Simulation summary

* monoclinic Mg₁₀Sb₂Te₇ in C2: derived from HSE06, and from the study of doping limits (r2SCAN+rVV10, against HSE06's band edges) energy difference between the n-type and p-type doping limits 0.57 eV
* monoclinic intermetallic Sr₂LaNi₄Ga₂ in C2/m: r²SCAN C11 80.4 GPa, C12 34.3 GPa, C13 38.5 GPa, C22 125 GPa, C23 38.2 GPa, C33 64.8 GPa
* Nd4MgIr in F-43m: r²SCAN density of states at the Fermi level with spin-orbit coupling 0.73 per eV per atom
* rhombohedral calcium nickel titanium oxide Ca₃NiTiO₆ in R3̄c: r2SCAN+U Ca phonon band center 220 cm⁻¹, Ni phonon band center 169 cm⁻¹, Ti phonon band center 323 cm⁻¹, O phonon band center 388 cm⁻¹